Computed values

Y3ScAu4 (space group Im-3m, no. 229)
functional: PET-OMat-S (machine-learned potential)
cell volume (Z = 2): 360.3 Å³